DFT results

1. monoclinic Mg₃Ir₄Al₇ (#12): r²SCAN real part of the dielectric constant at a wavelength of 633 nm -1.1, optical dielectric constant (imaginary part, 633 nm) 11
2. Y8Sb3AsTe4 (R-3m): r2SCAN+rVV10 real part of the dielectric constant at a wavelength of 633 nm 6.3, optical dielectric constant (imaginary part, 633 nm) 4.1
3. cubic ScZrCoCu (#216): r²SCAN real part of the dielectric constant at a wavelength of 633 nm -4.0, optical dielectric constant (imaginary part, 633 nm) 17
4. orthorhombic LaSiBi (#63): r2SCAN+rVV10 real part of the dielectric constant at a wavelength of 633 nm 2.0, optical dielectric constant (imaginary part, 633 nm) 16